Simulation summary

1. TiSnO4 in No. 119: DFT (PBEsol) speed of sound (shear waves, polycrystal) 3.025 km s⁻¹, Debye temperature from elastic constants 435.9 K